Calculations on AgF₃ (No. 182) with DFT (PBEsol) yield a unit cell volume of 109.1 Å³ and a number of atoms in the cell of 8. With r²SCAN+rVV10, we obtain for In₄Al₂N₅As (No. 156) a unit cell volume of 185.6 Å³ and a number of formula units Z of 1. With DFT (r2SCAN), we obtain for PdS2 (C2/c) a unit cell volume (12 atoms) of 220.7 Å³. Calculations on ordered Ge₀.₁₂₅Si₀.₈₇₅C (No. 160) with PET-OMat-S+D3(BJ) (machine-learned potential) yield a unit cell volume (hexagonal axes) of 502.1 Å³ and a number of atoms in the cell of 48. Calculations on zinc-blende GaSb (F-43m) with DFT (PBEsol) yield a unit cell volume (Z = 4) of 228.6 Å³. With DFT (PBE), we obtain for HoSc₂FeB₄ (No. 12) a unit cell volume of 441.3 Å³ and a number of atoms in the cell of 32. Calculations on CuAu-ordered Ga2AsSb (P-4m2) with DFT (r2SCAN) yield a unit cell volume (4 atoms) of 102.9 Å³. Calculations on cinnabar-type HgO (No. 152) with DFT (LDA) yield a unit cell volume (6 atoms) of 85.76 Å³. With r²SCAN+D4, we obtain for Ac₃Te₂I₅ (No. 11) a unit cell volume (20 atoms) of 855.6 Å³. Calculations on Y₂Sc₂ZrP₃ (No. 20) with r²SCAN+rVV10 yield a unit cell volume of 625.9 Å³ and a number of atoms in the cell of 32. Calculations on InGaTeO₆ (No. 149) with DFT (r2SCAN) yield a unit cell volume (9 atoms) of 102.8 Å³ and a volume per atom of 11.42 Å³. With DFT (r2SCAN), we obtain for Sc₂PdSi₂ (No. 127) a unit cell volume (Z = 2) of 169.1 Å³.